Mg12In3Ga (space group P4/mmm) by r2SCAN meta-GGA → cell volume 347.2 Å³, number of formula units Z 1
Mo₃WTa₂P₂ (space group #5) by GGA-PBEsol → cell volume V (32 atoms) 473.9 Å³
Cu₂OCl₂ (space group #70) by r2SCAN+U → unit cell volume (Z = 8) 705.6 Å³, volume per atom 17.64 Å³
CuTiF6 (space group I4/mmm) by r2SCAN+U → unit cell volume 232.8 Å³, number of atoms in the cell 16